First-principles data

r²SCAN gives CoB (Pnma) a cell volume of 60.40 Å³ and a number of formula units Z of 4.

r²SCAN predicts that Tl2WSe4 (#5) has a cell volume (Z = 8) of 1609 Å³.

SCAN gives W2InSi3 (#99) a cell volume of 89.34 Å³ and a number of formula units Z of 1.

PET-OMat-S (machine-learned potential) predicts that Sn3Ge3Si5C (Cm) has a cell volume of 547.2 Å³ and a number of formula units Z of 2.

GGA-PBEsol predicts that Cd2Si3GeO10 (#2) has a cell volume (16 atoms) of 167.1 Å³.

r²SCAN gives CuTi3S6 (#160) a cell volume (hexagonal axes, Z = 12) of 2238 Å³ and a volume per atom of 18.65 Å³.

GGA-PBEsol gives LaCoPS (#129) a cell volume of 140.4 Å³, a number of formula units Z of 2 and a volume per atom of 17.55 Å³.

PET-OMAD-S+D3(BJ) (machine-learned potential) predicts that Cd4HgS2Se3 (#8) has a cell volume (20 atoms) of 520.6 Å³.

r²SCAN gives In3PSb2 (P3m1) a cell volume (Z = 1) of 191.7 Å³.

PET-MAD-S 1.6 (machine-learned potential) gives Rb3NaH4Po4 (#44) a cell volume of 773.7 Å³ and a number of formula units Z of 2.

r²SCAN gives BaMg6Si2As2 (R-3m) a cell volume (hexagonal axes, Z = 3) of 784.1 Å³.

GGA-PBE predicts that Zr2Co (I4/mcm) has a cell volume of 221.3 Å³, a number of formula units Z of 4 and a volume per atom of 18.44 Å³.

GGA-PBEsol predicts that Ti7Co3Zn2C7 (P4/mmm) has a cell volume (19 atoms) of 197.2 Å³ and a volume per atom of 10.38 Å³.

r²SCAN predicts that AgScF6 (#14) has a cell volume of 236.2 Å³ and a number of atoms in the cell of 16.

GGA-PBEsol predicts that CsLaRu2O7 (#123) has a cell volume of 159.1 Å³ and a number of atoms in the cell of 11.

r2SCAN+rVV10 predicts that Ca2MgN2 (I4/mmm) has a cell volume (10 atoms) of 167.9 Å³.

HSE gives Ni2Ag6In (#71) a cell volume (Z = 2) of 294.6 Å³.

LDA predicts that K2SnNbO6 (#225) has a cell volume (Z = 4) of 506.3 Å³.

PET-MAD-S 1.6 (machine-learned potential) predicts that CaTiN2 (P4/nmm) has a cell volume of 108.2 Å³ and a number of formula units Z of 2.

PBE+U gives NaMgMnF6 (#15) a cell volume (36 atoms) of 439.6 Å³.

r2SCANh predicts that Ag8Ga7BSe8S8 (P1) has a cell volume of 713.3 Å³ and a number of formula units Z of 1.

GGA-PBEsol gives CrNbO3 (R-3c) a cell volume (hexagonal axes) of 341.4 Å³ and a number of atoms in the cell of 30.

mBEEF gives ZrSn3O8 (#121) a cell volume (24 atoms) of 276.2 Å³.

SevenNet-0 (machine-learned potential) predicts that LiSr2AgO4 (P4/mmm) has a cell volume (Z = 1) of 114.8 Å³ and a volume per atom of 14.35 Å³.

r²SCAN gives Pb8Tc2O11 (P4/nnc) a cell volume of 860.2 Å³, a number of formula units Z of 2 and a volume per atom of 20.48 Å³.

r2SCAN+rVV10 gives Mg2SnPbPAs3 (#1) a cell volume (8 atoms) of 219.7 Å³ and a volume per atom of 27.47 Å³.

GGA-PBEsol predicts that SnC (P63mc) has a cell volume (8 atoms) of 128.0 Å³ and a volume per atom of 16.00 Å³.

vdW-DF-cx predicts that Na2Ag2Br3I (#123) has a cell volume of 210.4 Å³ and a number of atoms in the cell of 8.

r²SCAN gives Co2TaSi2 (#139) a cell volume (10 atoms) of 124.6 Å³ and a volume per atom of 12.46 Å³.

r²SCAN gives Ca2WO5 (#62) a cell volume of 404.8 Å³ and a number of formula units Z of 4.

GGA-PBEsol gives TaTe4 (#124) a cell volume (10 atoms) of 287.8 Å³ and a volume per atom of 28.78 Å³.

r²SCAN gives NaAgCl6 (#148) a cell volume (hexagonal axes) of 594.6 Å³ and a number of formula units Z of 3.